According to r2SCAN+SOC, p-type carriers in AsS2 [#2] has a (S²σ/τ)_max at T = 300 K of 28 ×10¹⁰ W/(m K² s), a (S²σ/τ)_max at T = 600 K of 55 ×10¹⁰ W/(m K² s) and a (S²σ/τ)_max at T = 900 K of 70 ×10¹⁰ W/(m K² s). According to HSE, cubic Rb3Bi [Fm-3m] has a theoretical smallest valence-to-conduction band separation at the same k-point of 0.78 eV, a bandgap calculated with spin–orbit coupling (SOC) of 0.20 eV and a theoretical min. direct gap (incl. SOC) of 0.33 eV. According to r²SCAN, Rh8Fe [#139] has an unscreened Drude plasma energy of 5.05 eV, a minimum principal-axis bare plasma energy ħω_p,min of 4.92 eV, an energy of the lowest-lying plasmon of 8.93 eV, a LSPR quality factor −ε′/ε″ (λ = 633 nm) of 1.0, a total solar absorptance of an opaque surface of 18 % and a visible light transmission (VLT) through a 10 nm film of 10 %. At the r²SCAN level, La3Zn2Si4 [C2/m] shows a 44 component of the elastic stiffness tensor in Voigt notation of 72.8 GPa, a 55 component of the elastic stiffness tensor in Voigt notation of 56.8 GPa, a 66 component of the elastic stiffness tensor in Voigt notation of 70.7 GPa, a 15 component of the elastic stiffness tensor in Voigt notation of -18.5 GPa, a 25 component of the elastic stiffness tensor in Voigt notation of 2.4 GPa and a 35 component of the elastic stiffness tensor in Voigt notation of -12.1 GPa. At the r2SCAN+rVV10 level, amorphous Si47N43O10 at 2.877 g/cm³ (remark: a learned potential made the glass) shows a harmonic c_V at 100 K of 0.181 J g⁻¹ K⁻¹, a harmonic c_V at 150 K of 0.337 J g⁻¹ K⁻¹, a harmonic c_V at 200 K of 0.480 J g⁻¹ K⁻¹, a harmonic c_V at 250 K of 0.603 J g⁻¹ K⁻¹, a harmonic c_V at 300 K of 0.704 J g⁻¹ K⁻¹ and a harmonic c_V at 400 K of 0.854 J g⁻¹ K⁻¹. According to HSE06+SOC, the Ga0.9375Al0.0625N/Ga0.8125Al0.1875N heterojunction grown on GaN(0001) (remark: this method failed a lab check: barrier for holes) has a valence-band edge of Ga0.9375Al0.0625N above that of Ga0.8125Al0.1875N of 0.095 eV. According to r²SCAN, InBiPb2S5 [#36] (constrained to the Ba2BiInS5 lattice) has a theoretical smallest direct gap of 1.874 eV. According to r²SCAN, Pr2NiSn4 [Pnma] has a ΔE_f of -0.69 eV atom⁻¹.